DFT results

Crystal; Space group; Case; Method; Remark; Result
Mn4IrAl; Amm2; -; r2SCAN meta-GGA; -; "μ₀M (noncollinearity allowed) 0.32 T; stabilisation of the most favourable collinear or non-collinear magnetic structure with respect to FM 249 meV per magnetic atom"
Ca3Ir4Si4; Immm; -; r2SCAN meta-GGA; -; enthalpy of formation -0.89 eV/atom
CoSO4; Pnma; -; r2SCAN+U; -; "Co phonon band center 190 cm⁻¹; S phonon band center 691 cm⁻¹; O phonon band center 525 cm⁻¹"
CaBi2Ta2O9; Cmc21; Dy on Ca's site; r2SCAN with HSE06 band edges; further charges may be stable; "number of unpaired non-4f electrons (q = +1) 0.00; number of unpaired non-4f electrons (q = 0) 1"
CrMnRh2; P4/mmm; -; r2SCAN meta-GGA; -; "real part of the dielectric constant at a wavelength of 633 nm 2.5; imaginary part of the dielectric function at 633 nm 28"
BaAg2SnSe4; I222; -; r2SCAN+rVV10; -; "elastic stiffness C11 86.8 GPa; elastic stiffness C12 38.6 GPa; elastic stiffness C13 27.3 GPa; elastic stiffness C22 47.0 GPa; elastic stiffness C23 22.8 GPa; elastic stiffness C33 46.2 GPa"
Sr4P2O(001)/trigonal SiO2(01-11) interface; -; -; r2SCAN+rVV10; -; "ideal work of separation 1.28 J m⁻²; shortest distance across the interface 2.19 Å; interface dipole (ID) -1.35 eV"
CuCoPdO4; Imma; -; r2SCAN+U; One compound that might be among its lowest competing phases, Cu5Co19O32 (structure by analogy, space group R3m, with 56 atoms in its primitive cell), went uncalculated, so the energy above the hull may be too low; E_hull 36 meV/atom